{"formula": "α-MoB", "xc": "r2SCAN", "a-axis resistivity at room temperature [μΩ-cm]": 12, "electrical resistivity along the c axis at room temperature [μΩ-cm]": 17, "lab value": "resistivity = 45 μΩ cm (α, 298 K)"}